DFT results

Within AM05, Au$_2$CdPbS$_2$Se$_2$ (space group Fmm2) is found to have a cell volume of 850.9 Å³ and a number of formula units Z of 4.